Simulation summary

Calculations on Ba3Sc4O9 [R-3] with r2SCAN yield a mean atoms-in-molecules (AIM) basin volume for Ba of 23.2 Å³, a mean atoms-in-molecules (AIM) basin volume for Sc of 8.5 Å³ and a mean atoms-in-molecules (AIM) basin volume for O of 14.1 Å³. Calculations on Hf8CuRuRh2 [I4/mmm, tetragonal] with r2SCAN yield a ΔE_f of -0.48 eV atom⁻¹. With r2SCAN, we obtain for Sc4Mn2Ga3C3 [C2/c, monoclinic] a closest Mn–C contact distance of 2.04 Å, a closest Sc–C contact distance of 2.23 Å and a Ga–Ga nearest-neighbor distance of 2.59 Å. With r2SCAN+rVV10, we obtain for LaGaBi2 [P6/mmm] a calculated band gap with SOC of 0.00 eV. Calculations on AuTlCl4 [C2/m] with mTASK (remark: doubtful) yield an electron effective mass m* of 1.01 m_0. Calculations on a-Zr73Co27 (at.%) with r2SCAN (remark: a learned potential made the glass; this method failed its lab check) yield a κ_L(300 K) of 0.61 W/m-K. With r2SCAN+D3(BJ), we obtain for a Bi substitutional on Te in Hf3S5Te [P3m1, trigonal] (substitution level 1/4) a ΔE_sub of 1.44 eV. With r2SCAN, we obtain for HfTa2Si [Cmcm] an average interband ε₂ between 800 and 2500 nm of 36. Calculations on YAuIn [P-62m, hexagonal] with AM05 yield a N(E) within ~0.2 eV of E_F of 0.353 states/eV per atom. With HSE06, we obtain for a S substitutional on As next to a vacant As site in zinc-blende GaAs (remark: S_As–v_As(-1) can rearrange into a lower defect; the host may rearrange around S_As–v_As(-1); S_As–v_As can rearrange into a lower defect) a total magnetic moment in charge state -1 of 1 μ_B. Calculations on Zn8Se3Te5 [P3m1] with PBEsol yield a ΔE_f of -0.47 eV atom⁻¹. Calculations on InBiSbTe [P-1] with PET-OMat-S (machine-learned potential) yield a volume of 33.4 Å³ per atom. With r2SCAN+U, we obtain for Ca4Ti4O11 [Pm, monoclinic] a stiffness matrix element C44 of 63.7 GPa, a stiffness matrix element C55 of 67.4 GPa, a stiffness matrix element C66 of 61.8 GPa, a stiffness matrix element C15 of 6.9 GPa, a stiffness matrix element C25 of -14.3 GPa and a stiffness matrix element C35 of -7.3 GPa. Calculations on PNO2F6 [C2/m, monoclinic] with r2SCAN+rVV10 yield a ΔE_f of -2.00 eV atom⁻¹. With r2SCAN+rVV10, we obtain for C9H21Cl2N3OPt [P-1, triclinic] an electric field gradient V_zz at O of -13.2 ×10²¹ V/m², an asymmetry parameter of the electric field gradient at O of 0.43, a magnitude of the O quadrupole coupling constant of 8.18 MHz and a position of the highest-frequency peak in the oxygen NQR spectrum of 2.37 MHz. Calculations on La3RhSi3 [C2/m] with r2SCAN yield a magnetization M of 0.00 μB per atom. Calculations on Sr2LaBiO6 [R-3, rhombohedral] with HISS yield a lowest Γ-point phonon frequency excluding acoustic modes (imaginary reported as negative) of 99.08 cm⁻¹. Calculations on Tl2NdSmS4 [P2/m, monoclinic] with HSE06 (remark: 4f levels left out) yield a calculated smallest direct band-gap energy E_g,dir of 2.25 eV, a calculated band gap with SOC of 2.12 eV and a calculated E_g^dir (with SOC) of 2.23 eV. Calculations on Cd2OTe [I-42d, tetragonal] with r2SCAN yield a volume of 23.8 Å³ per atom. Calculations on La3CuSnSe7 [P63] (+1% biaxial strain in the (0001) plane) with PBEsol yield a volume of 25.7 Å³ per atom. With r2SCAN, we obtain for Ta2NbFe8Ga [P3m1, trigonal] a ΔE_f of -0.05 eV atom⁻¹. With HSE06 + spin-orbit coupling, we obtain for NbTe4 [P4/mcc, tetragonal] a Seebeck coefficient along a at zero doping and T = 300 K of -18 μV K⁻¹, a Seebeck coefficient along a at zero doping and T = 600 K of -32 μV K⁻¹, a Seebeck coefficient along a at zero doping and T = 900 K of -42 μV K⁻¹, a Seebeck coefficient along c at zero doping and T = 300 K of 1 μV K⁻¹, a Seebeck coefficient along c at zero doping and T = 600 K of 2 μV K⁻¹ and a Seebeck coefficient along c at zero doping and T = 900 K of 4 μV K⁻¹. With r2SCAN, we obtain for NiCu2Au4 [I4/mmm, tetragonal] an electric field gradient V_zz at Ni of 0.62 ×10²¹ V/m², an asymmetry parameter of the electric field gradient at Ni of 0.00, a magnitude of the Ni quadrupole coupling constant of 2.41 MHz, a position of the highest-frequency peak in the nickel NQR spectrum of 1.21 MHz, an electric field gradient V_zz at Cu of 1.55 ×10²¹ V/m² and an asymmetry parameter of the electric field gradient at Cu of 0.22. With r2SCAN, we obtain for Sr2CaPdPt8 [R-3m, rhombohedral] an electric field gradient V_zz at Ca of 3.55 ×10²¹ V/m² and an asymmetry parameter of the electric field gradient at Ca of 0.00.